Simulation summary

Task: estimate the WC result for Ru2CoCuAl2 (Cmmm) (remark: another spin order may be lower).
Answer: total magnetic moment 1.52 μB/formula unit

Q: What does DFT (r2SCAN) give for Ca2Ta3N6 (C2/m)?
A: The net magnetic moment is 0.00 μB per formula unit.

Task: estimate the DFT (r2SCAN) result for K7TaAs4 (Pmn21).
Answer: total spin moment 0.00 μB/formula unit

Q: What does DFT (PBE) give for HoPdSi (Pnma) (remark: 4f moments left out)?
A: The total magnetic moment per formula unit is 0.00 μB.

Task: estimate the DFT (r2SCAN) result for chromium monosilicide (I41md).
Answer: magnetic moment per formula unit 0.00 μB

Q: What does r2SCAN+rVV10 give for CaMn2O4 (Pbcm) (remark: in its own antiferromagnetic order)?
A: The net moment is 0.00 μB/formula unit.

Task: estimate the r2SCAN+D4 result for AcHO (R-3m).
Answer: net moment 0.00 μB/formula unit

Task: estimate the PBEsol+SOC result for Co3CuAl4 (Pmmm) (remark: another spin order may be lower).
Answer: magnetic moment per formula unit 0.82 μB